Calculated properties

Calculations on hexagonal YbCuSb (space group P6_3/mmc, hexagonal) (spin polarisation off) with r2SCAN meta-GGA yield a shear modulus of 38 GPa and a Young's modulus of 95 GPa.
With r²SCAN+U, we obtain for FeAlO3 (space group Pna21) a shear modulus of 91.1 GPa and a Young's modulus of 237 GPa.
Calculations on orthorhombic Ta3Ni4Si4 (space group Immm, orthorhombic) with GGA-PBE yield a shear modulus of 98 GPa and a Young's modulus of 254 GPa.
With r²SCAN+rVV10, we obtain for orthorhombic PdGeS (space group Pca2_1, orthorhombic) a shear modulus of 65 GPa and a Young's modulus of 167 GPa.
With r2SCAN meta-GGA, we obtain for beta-antimony tetroxide a shear modulus of 75 GPa and a Young's modulus of 181 GPa.
Calculations on cubic chromium tribromide (space group Pm-3m, cubic) with r²SCAN+U yield a shear modulus of 22 GPa and a Young's modulus of 54 GPa.
Calculations on triclinic CaB8O7N4 (space group P1, triclinic) with r2SCAN meta-GGA yield a shear modulus of 44 GPa and a Young's modulus of 113 GPa.
With GGA-PBE, we obtain for L12 TaIr3 a shear modulus of 212.4 GPa and a Young's modulus of 523 GPa.